DFT results

| Crystal | Symmetry | Functional | Result |
|---|---|---|---|
| InMg7Sn2 | I4/mmm, no. 139 | r²SCAN | hull distance 48 meV atom⁻¹; E_coh per atom 2.24 eV/atom; Fermi-level density of states 0.18 per eV per atom; unrenormalised electronic heat capacity coefficient 4.2 mJ/(mol K²); ρ_calc 3.56 g/cm^3; formation energy with SOC -0.154 eV/atom |
| BaMg3Sn2 | C2/m | r²SCAN | hull distance 16 meV atom⁻¹; E_coh per atom 2.75 eV/atom; Fermi-level density of states 0.24 per eV per atom; unrenormalised electronic heat capacity coefficient 3.36 mJ/(mol K²); ρ_calc 4.29 g/cm^3; formation energy with SOC -0.470 eV/atom |
| Ca10F63LaPd10 | P3, no. 143 | a learned potential, harmonic, at constant volume, without any electrons' part, on a structure that the potential relaxed and DFT didn't | constant-volume heat capacity C_V at 298 K (MLIP, harmonic approximation) 1697 J/(mol K) |
| Fe6SnV5 | Immm, no. 71 | r²SCAN | hull distance 118 meV atom⁻¹; E_coh per atom 4.57 eV/atom; Fermi-level density of states 0.70 per eV per atom; unrenormalised electronic heat capacity coefficient 19.9 mJ/(mol K²); ρ_calc 7.44 g/cm^3; formation energy with SOC -0.020 eV/atom |